* layered perovskite La2Ti2O7 [P21, No. 4]: revPBE+D3 volume of the conventional unit cell (44 atoms) 557.9 Å³
* CaAgI3 [R-3c, No. 167]: r²SCAN+rVV10 volume of the conventional unit cell (hexagonal axes, 30 atoms) 1128 Å³
* Li2TiF6 [Fm-3m, No. 225]: HSE volume of the conventional unit cell 453.6 Å³, number of atoms in the cell 36
* CaMn2As2 [P4/nmm, No. 129]: GGA-PBEsol (remark: not the ground state) volume of the conventional unit cell 176.6 Å³, number of formula units Z 2, volume per atom 17.66 Å³
* Na2AgCl [Cmcm, No. 63]: LDA (remark: doubtful: it relaxed to a cell whose proportions differ from the given one's by over 8%) volume of the conventional unit cell (Z = 4) 354.0 Å³
* CsCl-type RhAl: GGA-PBE volume of the conventional unit cell (Z = 1) 27.17 Å³
* CsCl-type AlRu: r²SCAN volume of the conventional unit cell 26.52 Å³, number of atoms in the cell 2
* ZnY2GeN4 [I-42m, No. 121]: PET-OMat-S (machine-learned potential) volume of the conventional unit cell (Z = 2) 241.0 Å³
* GaO [Pbca, No. 61]: HSE volume of the conventional unit cell (16 atoms) 232.5 Å³
* NaSnS [P-3m1, No. 164]: r²SCAN+rVV10 volume of the conventional unit cell (6 atoms) 173.5 Å³
* Ag2CoSn [Fm-3m]: MACE-MPA-0 (machine-learned potential) volume of the conventional unit cell 278.8 Å³, number of formula units Z 4
* ordered GeTe0.125Se0.875 [P-1, No. 2]: r²SCAN+D4 volume of the conventional unit cell (32 atoms) 788.2 Å³
* Hf3Nb3Al6C10 [P-3m1]: GGA-PBEsol volume of the conventional unit cell 251.6 Å³, number of atoms in the cell 22
* Sc5In3 [Cmmm, No. 65]: GGA-PBEsol volume of the conventional unit cell (Z = 2) 354.1 Å³
* Ba2Cu3Se5 [Cmmm, No. 65]: optPBE-vdW volume of the conventional unit cell 559.4 Å³, number of atoms in the cell 20
* AlBN2 [R3m, No. 160]: GGA-PBEsol volume of the conventional unit cell (hexagonal axes) 98.27 Å³, number of formula units Z 3
* Ag2Hg3S4 [Pban, No. 50]: r²SCAN+rVV10 volume of the conventional unit cell (Z = 2) 457.6 Å³, volume per atom 25.42 Å³
* BaSr2Mn4Cd2As4 [I4/mmm]: r²SCAN volume of the conventional unit cell 639.3 Å³, number of formula units Z 2
* Pb3Cd2S3Te2 [R3m, No. 160]: PET-MAD-S 1.6 (machine-learned potential) volume of the conventional unit cell (hexagonal axes) 812.7 Å³, number of formula units Z 3
* AgNiF2 [R-3m]: r²SCAN+U+rVV10 volume of the conventional unit cell (hexagonal axes, 12 atoms) 180.5 Å³
* MgTiPt2 [P4/mmm]: SCAN+rVV10 volume of the conventional unit cell 59.45 Å³, number of formula units Z 1, volume per atom 14.86 Å³
* ZnInPTe [P3m1, No. 156]: r²SCAN+rVV10 volume of the conventional unit cell 107.0 Å³, number of atoms in the cell 4
* BaSrZn2O2Se2 [P3m1]: r²SCAN volume of the conventional unit cell (8 atoms) 174.6 Å³
* SrAgSi [P63/mmc, No. 194]: HSE volume of the conventional unit cell 152.9 Å³, number of formula units Z 2, volume per atom 25.49 Å³